First-principles data

TbCo2Si2 (terbium cobalt silicide) [I4/mmm, No. 139] by r²SCAN => T$_c$ (μ* = 0.10, no 4f moments) 0.00 K, T$_c$ (μ* = 0.16, no 4f moments) 0.00 K
Ta2Nb2Ru [I4/mmm] by r²SCAN => nearest-neighbour Ta–Ru distance 2.77 Å, first-neighbor distance r(Nb–Nb) 2.80 Å
cubic Hf$_3$TiCN$_3$ [No. 221] by r²SCAN => lowest q = 0 optical phonon frequency ν$_{opt}$ (minus sign if imaginary) 150.0 1/cm
trigonal Mn$_2$ScO$_6$ [No. 162] by r2SCAN+U => magnetic moment on the manganese atom 2.54 Bohr magnetons, magnetic moment on the scandium atom 0.03 Bohr magnetons, magnetic moment on the oxygen atom -0.14 Bohr magnetons
monoclinic In$_2$SnSbTe$_4$ [No. 10] by r2SCAN+rVV10 => ρλ product along the least favorable axis 24.4 ×10⁻¹⁶ Ω m²
WMoGe4, (110) film, about 9 Å thick, with Ta for the outermost Mo by HSE06 => theoretical energy band gap 0.0 eV
tetragonal V$_7$Mo$_3$Cr$_2$ [No. 139] by r²SCAN => interband imaginary permittivity ε″ at 3 eV 25, interband imaginary permittivity ε″ at 5 eV 11
tetragonal MgHgZn$_2$Se$_4$ [No. 121], vacancy on the Hg sublattice (V$_{Hg}$) by r2SCAN+rVV10 with HSE06 band edges (remark: further charges may be stable) => PL band width W(300 K) for electron capture by the -1 state 0.38 eV
rhombohedral Bi$_2$TeSe$_2$ [No. 160] by HSE06 with spin–orbit coupling => intrinsic a-axis thermopower at 300 K -39 μV/K, thermopower S (undoped, c direction, 900 K) 147 μV/K
ZrW2MoSe5S3 [Pm] by HSE06+D3(BJ) (remark: doubtful: it includes the strain energy of another functional's geometry) => energy relative to the composition-weighted average of ZrW$_2$MoS$_8$ and ZrW$_2$MoSe$_8$ in their Pmm2 forms 13.12 meV per atom
monoclinic Zr$_3$InN [No. 12] by r²SCAN => 11 component of the elastic stiffness tensor in Voigt notation 240 GPa, 12 component of the elastic stiffness tensor in Voigt notation 77.7 GPa, 13 component of the elastic stiffness tensor in Voigt notation 62.5 GPa, 22 component of the elastic stiffness tensor in Voigt notation 241 GPa, 23 component of the elastic stiffness tensor in Voigt notation 117 GPa, 33 component of the elastic stiffness tensor in Voigt notation 176 GPa
tetragonal CaLaBi$_6$ [No. 123] by r2SCAN+rVV10 => interband imaginary permittivity ε″ at 0.5 eV 67, interband imaginary permittivity ε″ at 0.75 eV 50, interband imaginary permittivity ε″ at 1 eV 37, interband imaginary permittivity ε″ at 1.25 eV 39, interband imaginary permittivity ε″ at 1.5 eV 35, interband imaginary permittivity ε″ at 2 eV 21
tetragonal PbO$_2$ [No. 141] by r²SCAN => average Bader volume of Pb 14.7 Å^3, average Bader volume of O 16.7 Å^3
vaterite CaCO3 [C2/c] by PBEsol, at the ground state's structure => predicted Ce³⁺ 5d level position below the host CBM 1.71 eV
monoclinic TlCa$_2$PuBr$_8$ [No. 10] by r2SCAN+rVV10 shifted to the HSE06 gap => theoretical optical absorption onset relative to E$_g$ 1.58 eV, photon energy at which the direct absorption coefficient reaches 10 μm⁻¹ 5.22 eV, α$_{dir}$(589 nm) 0.00 per μm, theoretical maximum power conversion efficiency of a 0.5 μm thick solar cell from direct absorption 0.8 %
orthorhombic LiSi$_2$N$_3$ [No. 36] by r²SCAN => hole effective mass along [001] 0.97 m₀, a-axis hole effective mass 3.2 m₀, effective mass of holes in the b direction 5.4 m₀
B6AsP5 [C2], (111) surface by r²SCAN => surface energy σ 2.0 J/m²
hexagonal Ti$_4$AsPN$_2$ [No. 187] by r²SCAN (remark: metallic, and in good metals electrons carry most of the heat) => Pugh's ratio B/G 1.54, longitudinal sound velocity v$_L$ 8.31 km s⁻¹, transverse acoustic velocity 4.90 km s⁻¹, v$_m$ 5.43 km s⁻¹, Debye temperature θ$_D$ 697 K, minimal lattice thermal conductivity (k$_{min}$) 1.9 W/mK
tetragonal NaCuC$_2$ [No. 123], (110) biaxial strain, ε = +2% by r2SCAN+D4 => lowest q = 0 optical phonon frequency ν$_{opt}$ (minus sign if imaginary) 99.31 1/cm
Ti2CrNiIr2Al2 [P-4m2] by r²SCAN => intraband plasma frequency 2.69 eV, √⟨v_F²⟩ 2.83 ×10⁵ m/s, bulk resistivity × electron mean free path 20.4 ×10⁻¹⁶ Ω m², smallest principal plasma frequency 2.61 eV, Drude plasma energy (maximum over directions) 2.84 eV, ρλ product along the best axis 18.4 ×10⁻¹⁶ Ω m²
monoclinic Cs$_2$La$_2$CeS$_6$ [No. 12] by r2SCAN+rVV10 => average vibrational frequency of the cesium atoms 57 1/cm, average vibrational frequency of the lanthanum atoms 110 1/cm, average vibrational frequency of the cerium atoms 130 1/cm, average vibrational frequency of the sulfur atoms 199 1/cm
trigonal Nb$_2$VTe$_4$Se$_2$ [No. 156] by r2SCAN+rVV10 => avg. Bader charge (Nb) 1.18 e, avg. Bader charge (V) 1.39 e, avg. Bader charge (Te) -0.57 e, avg. Bader charge (Se) -0.73 e
KFeS2 [C2/c], at 300 K by r²SCAN => frequency ω at which the normalized cumulative κ$_L$ of 100 nm grains reaches 50% 92 1/cm, frequency ω at which the normalized cumulative κ$_L$ of 100 nm grains reaches 90% 227 1/cm
β-K$_3$AlF$_6$ [No. 87] by optB86b-vdW => enthalpy of formation -3.3 eV atom⁻¹; vs measured: K3AlF6 (I41/a): formation enthalpy = -3326.3 kJ/mol (298 K)
monoclinic Si$_2$TeS [No. 11] by r2SCAN+rVV10 => modulus of rigidity 21 GPa, E-modulus 51 GPa
rhombohedral SrRuIr$_2$Ga$_4$ [No. 166] by r²SCAN => nearest-neighbour Ir–Ga distance 2.52 Å, nearest-neighbour Ru–Ga distance 2.52 Å, nearest-neighbour Sr–Ga distance 3.20 Å
rhombohedral RhAl$_3$S$_6$ [No. 148] by PBEsol => θ$_D$ from the mean sound velocity 478.4 K
RbNaPb2SbAs [Cm] by LDA => energy relative to the composition-weighted average of RbNaPb$_2$As$_2$ and RbNaPb$_2$Sb$_2$ in their P3m1 forms 8.421 meV per atom
CoWBO6 [P4/nnc] by r2SCAN+U => maximum on-site magnetic moment 2.98 Bohr magnetons, saturation magnetization 0.00 T, energy of the lowest non-ferromagnetic order relative to the ferromagnetic state -79 meV per magnetic atom
trigonal K$_2$BaTe$_2$ [No. 164], compare: mixture by PBEsol => PBEsol equilibrium volume 42.09 Å³ per atom, PBEsol formation energy -1.271 eV atom⁻¹
AgInSnTe3Se [P1] by rev-vdW-DF2 => enthalpy of formation -0.3 eV atom⁻¹
tetragonal CaZnNiF$_6$ [No. 102] by r2SCAN+U and HSE06 (remark: signs depend on the cell's orientation) => piezoelectric modulus e$_{15}$ 0.02 C/m2, piezoelectric modulus e$_{31}$ 0.00 C/m2, piezoelectric modulus e$_{33}$ 0.00 C/m2